Calculated properties

At the HSE06 level, Sr₆Ca₆SnSi₅ (P6̄, no. 174) shows a calculated energy band gap of 0.4 eV.

According to r2SCAN+U, Rb₂KMnO₄ (Imm2, no. 44) has a mean Bader charge on rubidium atoms of 0.85 e, a mean Bader charge on potassium atoms of 0.86 e, a mean Bader charge on manganese atoms of 1.94 e and a mean Bader charge on oxygen atoms of -1.13 e.

According to r2SCAN, a (230) slab of Ag₂HgSiSeS₃ (Pc, no. 7) (remark: perhaps lowered by a distortion) has a surface energy σ of 0.2 J/m².

At the HSE06 level, D022 MoNi₃ (I4/mmm, no. 139) shows a lowest zone-center optical phonon frequency (negative if imaginary) of 192.6 cm⁻¹.

According to r2SCAN, ScAu₄In (Cmmm, no. 65) has a Fermi-level density of states g(EF) in the presence of SOC of 0.35 per eV per atom.

At the HSE06 + spin-orbit coupling level, the In₀.₁₈₇₅Al₀.₃₁₂₅Ga₀.₅P–Zn₀.₁₂₅Mg₀.₈₇₅S₀.₈₇₅Te₀.₁₂₅ heterointerface, strained to MgS (110) (remark: this method failed a lab check: barrier for electrons) shows a CBO (Zn₀.₁₂₅Mg₀.₈₇₅S₀.₈₇₅Te₀.₁₂₅ − In₀.₁₈₇₅Al₀.₃₁₂₅Ga₀.₅P) of 0.201 eV.

According to PBEsol, a (112̄0) slab of MgAs₂O₆ (P3̄1m, no. 162) (film thickness 9.6 Å) has a surface energy σ of 1.3 J/m².

According to PBEsol+DMFT, FeNiP (P6̄2m, no. 189) has a largest local d moment surviving at long times in the paramagnet of 1.170 μB, a max. d-shell μ_inst of 2.029 μB and a QP mass enhancement of 2.788.